{"formula": "IrTiHf", "sg": "#74", "case": "(013) surface", "xc": "r²SCAN", "workfunction [eV]": 4.01}